Computed values

| compound | case | method | Seebeck coefficient at 600 K (doping 1e+18 per cm³) [μV/K] | Seebeck coefficient at 600 K (doping 1e+19 per cm³) [μV/K] | Seebeck coefficient at 600 K (doping 1e+20 per cm³) [μV/K] | Seebeck coefficient at 600 K (doping 1e+21 per cm³) [μV/K] |
|---|---|---|---|---|---|---|
| scheelite-type strontium chromate | conduction electrons | r2SCAN + spin-orbit coupling | -755 | -556 | -361 | -184 |